Computed values

monoclinic CuNbO₃ (C2/m, No. 12) / HSE / unit cell volume (Z = 8) 562.0 Å³ / volume per atom 14.05 Å³
monoclinic K₃Pr₂HoTe₆ (C2/m, No. 12) / r2SCAN+rVV10 / cell volume V (Z = 2) 874.8 Å³
KN3 (R-3m) / r²SCAN / volume of the unit cell (hexagonal axes, 12 atoms) 243.1 Å³
monoclinic ordered In₀.₂₅Ga₀.₇₅P (Cm, No. 8) / GGA-PBEsol / conventional cell volume (16 atoms) 341.8 Å³
SiGe (P-6m2) / GGA-PBE / unit-cell volume 175.9 Å³ / number of formula units Z 4
orthorhombic RuNi₂Pt₃ (Amm2, No. 38) / GGA-PBEsol / volume of the conventional unit cell (12 atoms) 159.5 Å³ / volume per atom 13.29 Å³
monoclinic Eu(NO₃)₃ (P2₁/c, No. 14) / r2SCAN+rVV10 / cell volume V (52 atoms) 664.6 Å³
ErMo6S8 (R-3) / r²SCAN / unit cell volume (hexagonal axes, Z = 3) 813.6 Å³
Y4HfZrZn6 (C2/m) / r²SCAN / volume of the unit cell 502.2 Å³ / number of atoms in the cell 24
Cu2ZnSiS2Se2 (Fmm2) / HSE / unit cell volume (Z = 4) 634.7 Å³
monoclinic InSbSe (Pm, No. 6) / r2SCAN+rVV10 / cell volume 200.7 Å³ / number of formula units Z 2 / volume per atom 33.45 Å³
cubic La₄IrCd₆Sn₆ (Im3̄m, No. 229) / GGA-PBEsol / unit cell volume 824.5 Å³ / number of formula units Z 2